Computed values

* Cd3ZnTe4 (Amm2): r2SCAN cell volume (16 atoms) 536.1 Å³
* orthorhombic TiTaAl₄ (Amm2): PBE cell volume (Z = 2) 192.6 Å³
* KBaF3 (Pm-3m): PBEsol cell volume (5 atoms) 99.02 Å³
* MoRuGe (F-43m): PBE cell volume 203.6 Å³, number of atoms in the cell 12
* CdTlAsSe (R3m): PET-OMat-S+D3(BJ) (machine-learned potential) cell volume (hexagonal axes) 359.0 Å³, number of atoms in the cell 12, volume per atom 29.92 Å³
* marcasite-type OsSb₂: PBEsol cell volume (Z = 2) 127.9 Å³
* orthorhombic NaBiS₂ (Fdd2): PET-OMAD-S (machine-learned potential) cell volume (Z = 8) 741.9 Å³
* TiTaHfRu3 (P3m1): r2SCAN+SOC cell volume (Z = 1) 93.89 Å³, volume per atom 15.65 Å³
* CsCl-type LaMg: vdW-DF-cx cell volume 60.10 Å³, number of atoms in the cell 2, volume per atom 30.05 Å³
* CuAu-ordered CuAlSe₂ (P-4m2): r2SCAN+rVV10 cell volume 85.14 Å³, number of atoms in the cell 4
* Cu2Ni3Se8 (C2/m): PBEsol cell volume 462.8 Å³, number of atoms in the cell 26
* YNbO4 (P21): PBEsol cell volume 141.0 Å³, number of atoms in the cell 12